Simulation summary

Within r²SCAN, W7N (I4/m) is found to have a unit-cell volume (32 atoms) of 476.8 Å³.